Calculated properties

formula  space group  system  functional  remark  result
Zn$_3$CuK$_4$F$_{12}$  Im$\bar{3}$m  -  DFT-r2SCAN  -  electron DOS mass m$_{de}$ 18 m_e; effective density of states in the conduction band at room temperature 1.9e+21 cm^-3; energy offset of the next same-spin conduction band 2.47 eV; hole effective mass 5.5 m_e; m*$_{DOS}$,h 4.6 m_e; effective density of states in the valence band at room temperature 2.4e+20 cm^-3
K$_3$AsSe$_3$  P2$_1$3  -  r2SCAN+rVV10  -  vibrational free energy F$_{vib}$ at T = 50 K 21 meV atom⁻¹; vibrational free energy F$_{vib}$ at T = 100 K 14 meV atom⁻¹; vibrational free energy F$_{vib}$ at T = 200 K -14 meV atom⁻¹; vibrational free energy F$_{vib}$ at T = 298 K -53 meV atom⁻¹; vibrational free energy F$_{vib}$ at T = 600 K -218 meV atom⁻¹; vibrational free energy F$_{vib}$ at T = 1000 K -496 meV atom⁻¹
TeF$_4$  P2$_1$2$_1$2$_1$  -  r2SCAN and r2SCAN+rVV10  -  refractive index n$_a$ (E ∥ a) 1.580; refractive index for light polarized along the b axis 1.706; n (E ∥ c) 1.642
amorphous TiO2  -  Ir on Ti's site, mean over sites  DFT-r2SCAN  the same calculation in HSE06 failed its lab check; a learned potential made the glass  E(0/+1) - E$_{VBM}$ 1.40 eV; E(−1/0) - E$_{VBM}$ 1.75 eV; E(−2/−1) - E$_{VBM}$ 2.89 eV; E(−3/−2) - E$_{VBM}$ 2.80 eV; E(−3/−1) - E$_{VBM}$ 2.85 eV
BaSrAuSb  F-43m  -  r2SCAN+rVV10  -  specific heat at constant volume at 298 K 0.181 J/(g K)
YCuAuGa2  P4/nmm  -  DFT-r2SCAN  -  hyperbolic bandwidth 0.00 eV; ⟨ε$_2$^inter⟩ (800–2500 nm) 28
Mn$_2$EuO$_5$  Pbam  -  r2SCAN+U  -  L* value 56; a* (CIELAB colour) 0.00; CIELAB b* (+ yellow, − blue) 0.00; chroma in the CIE L*a*b* colour space 0.00
amorphous Al49Si32Hf19 oxynitride with 20% N  -  -  r2SCAN with HSE06's shift  a learned potential made the glass  calculated band gap energy by the Tauc method 4.873 eV; index of refraction (n) for 633 nm light 1.833
TaN$_2$  C2/m  -  r2SCAN+rVV10  -  volumetric mass density 8.11 g/cm³; energy above the lowest-energy combination of other phases 61 meV atom⁻¹; cohesive energy E$_c$ 7.09 eV atom⁻¹
Hf2BTe  R-3m  -  DFT-r2SCAN  -  ρ(300 K) 29 uOhm cm
ZrInCsF$_6$  C2  -  HSE06+BSE  -  binding energy of the lowest Q = 0 exciton 1.604 eV; first bright exciton energy E$_X$ 3.433 eV; n$_{BSE}$(589 nm) 1.730
Zn$_2$Si$_2$As$_3$P  C2  -  DFT-r2SCAN  -  pressure coefficient dω/dp of the highest optical phonon 7.8 cm-1/GPa; mode Grüneisen parameter γ(ω$_{max}$) 1.40; smallest Gruneisen parameter of phonon modes at 50 cm-1 and above -0.9; bulk modulus 81 GPa